Simulation summary

NaMoSeS in P-1 / r²SCAN+rVV10 / cell volume (Z = 4): 295.4 Å³
β-tin Si / SCC-DFTB (tight binding) / cell volume (4 atoms): 66.40 Å³ / volume per atom: 16.60 Å³
Fe2BiMnO6 in #146 / DFT-PBEsol (remark: not the ground state) / cell volume (hexagonal axes): 338.5 Å³ / number of formula units Z: 3
tetragonal Al3Zr / DFT (r2SCAN) / unit cell volume: 275.2 Å³ / number of formula units Z: 4
Zn2Cd2Se3Te in #156 / DFT (r2SCAN) / conventional cell volume: 216.4 Å³ / number of formula units Z: 1 / volume per atom: 27.05 Å³
face-centered cubic Ag / DFT (r2SCAN) / conventional cell volume: 69.20 Å³ / number of atoms in the cell: 4 / volume per atom: 17.30 Å³
AlPt6Ge in #121 / MACE-MPA-0 (machine-learned potential) / volume of the conventional unit cell: 244.8 Å³ / number of atoms in the cell: 16 / volume per atom: 15.30 Å³
PbTiBa2O6 in #225 / DFT (LDA) / unit cell volume (40 atoms): 550.9 Å³